DFT results

Crystal & Space group & Method & Result \\
\hline
ScNb3N4 & Pm-3m & r²SCAN & conventional cell volume 86.16 Å³; number of formula units Z 1; volume per atom 10.77 Å³ \\
NaLiSrRuSi & P4/nmm, tetragonal & r²SCAN & conventional cell volume (10 atoms) 266.8 Å³; volume per atom 26.68 Å³ \\
ScIrTiSi2 & C2/m & PBEsol & conventional cell volume (Z = 4) 312.8 Å³ \\
Cu3Ga4Se8 & Pm & r2SCAN+rVV10 & conventional cell volume (15 atoms) 333.0 Å³; volume per atom 22.20 Å³ \\
Sr₄PtO₆ & R3̄c, rhombohedral & SevenNet-0 (machine-learned potential) & conventional cell volume (hexagonal axes, 66 atoms) 1012 Å³ \\
Sr4Fe4O11 & P4/mmm & r²SCAN & conventional cell volume 226.5 Å³; number of atoms in the cell 19; volume per atom 11.92 Å³ \\
DyNi₂GeSi & P4/nmm, tetragonal & PBE & conventional cell volume (Z = 2) 153.7 Å³ \\
LiBaN & P4₂/mmc, tetragonal & r²SCAN & conventional cell volume (6 atoms) 123.5 Å³ \\
GdO(OH) & P21/m & r²SCAN & conventional cell volume (Z = 2) 92.80 Å³ \\
chalcopyrite-type CuPN₂ & - & r2SCAN+rVV10 & conventional cell volume 152.0 Å³; number of formula units Z 4 \\
B1 aluminum nitride & - & LDA & conventional cell volume (Z = 4) 64.91 Å³ \\
BeHg₃TeS₃ & R3m, rhombohedral & r²SCAN & conventional cell volume (hexagonal axes, Z = 3) 594.9 Å³; volume per atom 24.79 Å³ \\
Ta₂AsP & P6̄m2, hexagonal & PBE & conventional cell volume 66.81 Å³; number of formula units Z 1; volume per atom 16.70 Å³ \\
Ru2CuAl3 & Amm2 & r2SCAN+D3(BJ)-ATM & conventional cell volume (12 atoms) 160.4 Å³; volume per atom 13.37 Å³ \\
Nb₄Mn₄Ru₄Al₃Ga & P4̄3m, cubic & PBEsol & conventional cell volume (16 atoms) 219.9 Å³ \\
CdMg₄S₄Se & I4̄m2, tetragonal & PBEsol & conventional cell volume 473.1 Å³; number of formula units Z 2 \\
SrRhH₂ & P4/mmm, tetragonal & r²SCAN & conventional cell volume 52.20 Å³; number of atoms in the cell 4 \\
Ge₃Sb₄ & P31c, trigonal & PBEsol & conventional cell volume 848.5 Å³; number of atoms in the cell 28 \\
PtCoNi₆ & P4/mmm, tetragonal & PET-OMat-S (machine-learned potential) & conventional cell volume 91.71 Å³; number of formula units Z 1 \\
sulfur dioxide & Cc, monoclinic & r2SCAN+D3(BJ) & conventional cell volume 429.0 Å³; number of formula units Z 8; volume per atom 17.88 Å³ \\
LuScCl₄Br₂ & C2, monoclinic & LDA & conventional cell volume 422.1 Å³; number of atoms in the cell 16 \\
Cu2P7 & C2/m & r²SCAN & conventional cell volume 1279 Å³; number of formula units Z 8 \\
Sc4RuPd2Zn & C2/m & r²SCAN & conventional cell volume 281.5 Å³; number of atoms in the cell 16 \\
InSCl & P2₁/c, monoclinic & r2SCAN+rVV10 & conventional cell volume (12 atoms) 293.6 Å³ \\
HfWN₂ & Cm, monoclinic & PET-OMAD-S (machine-learned potential) & conventional cell volume 260.2 Å³; number of formula units Z 6; volume per atom 10.84 Å³ \\
Zn3Al & Cmmm & AM05 & conventional cell volume 113.3 Å³; number of atoms in the cell 8 \\
BaCa₂Se₃ & P3̄m1, trigonal & r2SCAN+rVV10 & conventional cell volume (6 atoms) 173.9 Å³ \\
ZrPt₈ & I4/mmm, tetragonal & PBEsol & conventional cell volume (Z = 2) 277.8 Å³ \\
Sc₂Zr₄GeSe₁₂ & C2/m, monoclinic & r²SCAN & conventional cell volume 1001 Å³; number of formula units Z 2; volume per atom 26.34 Å³ \\
Y₃AuAl₃Ge₂ & P6̄2m, hexagonal & PET-MAD-S 1.6 (machine-learned potential) & conventional cell volume (Z = 1) 182.2 Å³ \\
orthorhombic chromium monoboride & - & r2SCANh & conventional cell volume (Z = 4) 66.40 Å³; volume per atom 8.300 Å³ \\
monoclinic Cu₂SiS₃ & - & r²SCAN & conventional cell volume 418.1 Å³; number of atoms in the cell 24; volume per atom 17.42 Å³ \\